When Ca2YHfSb4 (calcium yttrium hafnium antimonide) (No. 10) is calculated with r2SCAN+rVV10, the DOS at E_F is 0.29 per eV per atom.